First-principles data

Within r2SCAN+rVV10, YLiSiSe4 in P2_1, monoclinic is found to have a volume of the conventional unit cell (14 atoms) of 343.1 Å³.

BiInO4 in Cmmm, orthorhombic was studied in r2SCAN meta-GGA, where its volume of the conventional unit cell equals 160.4 Å³ and its number of atoms in the cell equals 12.

AlZn2AsSe2 in Cmc2_1, orthorhombic was studied in r2SCAN+rVV10, where its volume of the conventional unit cell equals 541.2 Å³, its number of atoms in the cell equals 24 and its volume per atom equals 22.55 Å³.

EuCa4Zn5Ge5 in P3m1 was studied in PBE+U, where its volume of the conventional unit cell equals 343.5 Å³, its number of formula units Z equals 1 and its volume per atom equals 22.90 Å³.

Within r2SCAN+D4, CuBr in P-43n is found to have a volume of the conventional unit cell (16 atoms) of 327.8 Å³.

Zr4Se3S in I4mm, tetragonal was studied in PET-OMAD-S (machine-learned potential), where its volume of the conventional unit cell equals 307.3 Å³ and its number of formula units Z equals 2.

Within r2SCAN meta-GGA, Al4Si2SeS in C2, monoclinic is found to have a volume of the conventional unit cell of 359.3 Å³, a number of atoms in the cell of 16 and a volume per atom of 22.46 Å³.

Within SG4, Zn4Cu6VTa in I4/mmm, tetragonal is found to have a volume of the conventional unit cell (24 atoms) of 305.5 Å³ and a volume per atom of 12.73 Å³.